DFT results

1. Ag2SiO3 (silver metasilicate) (space group P212121, orthorhombic), B at the Si position (BSi), host decomposition products as atomic reservoirs: r2SCAN with HSE06 band edges formation energy with Fermi level at valence band top (charge 0) 0.67 eV, formation energy with Fermi level at valence band top (charge -1) 1.64 eV
2. La2AgP2O (space group C2/m, monoclinic), Ag vacancy defect (VAg), at the chemical potential limit most favorable to the defect: r2SCAN with HSE06 band edges formation energy with Fermi level at valence band top (charge 0) 0.74 eV, formation energy with Fermi level at valence band top (charge -1) 0.76 eV
3. ordered CdTe0.2S0.8 (space group I-4m2, tetragonal), S-on-Te antisite defect (STe), at the chemical potential limit most favorable to the defect: r2SCAN+rVV10 with HSE06 band edges (remark: Its formation energy is below zero at every Fermi level, so either the crystal takes up this defect in bulk, or a competing phase that would limit it isn't listed) formation energy with Fermi level at valence band top (charge +1) 0.31 eV, formation energy with Fermi level at valence band top (charge 0) -0.18 eV
4. hexagonal CuDy3GeSe7 (space group P63), antisite Cu on the Dy sublattice, in the growth that favours it most: r2SCAN with HSE06 band edges formation energy with Fermi level at valence band top (charge -1) 2.41 eV, formation energy with Fermi level at valence band top (charge -2) 3.52 eV
5. GaSe (gallium selenide) (space group C2/m, monoclinic), N at the Se position (NSe), 4i site, fractional coordinates 0.34, 0, 0.32, growth regime where this defect forms most readily: r2SCAN+rVV10 with HSE06 band edges formation energy with Fermi level at valence band top (charge +1) 2.62 eV, formation energy with Fermi level at valence band top (charge 0) 2.19 eV, formation energy with Fermi level at valence band top (charge -1) 2.78 eV
6. barium tin oxide (Ba3Sn2O7) (space group I4/mmm, tetragonal), K at the Ba position (KBa), 4e site at (0, 0, 0.19), most favorable growth conditions for the defect: r2SCAN with HSE06 band edges (remark: further charges may be stable) formation energy with Fermi level at valence band top (charge +1) 1.36 eV, formation energy with Fermi level at valence band top (charge 0) 1.33 eV, formation energy with Fermi level at valence band top (charge -1) 2.10 eV
7. Cu2MgSiSe4 (space group Pmn21, orthorhombic), Zn at the Cu position (ZnCu), at the chemical potential limit most favorable to the defect: r2SCAN with HSE06 band edges (remark: further charges may be stable) formation energy with Fermi level at valence band top (charge +1) -0.19 eV, formation energy with Fermi level at valence band top (charge -1) 4.08 eV
8. cotunnite-type calcium hydride, Sc at the Ca position (ScCa), at the chemical potential limit most favorable to the defect: r2SCAN with HSE06 band edges (remark: further charges may be stable) formation energy with Fermi level at valence band top (charge +1) -2.21 eV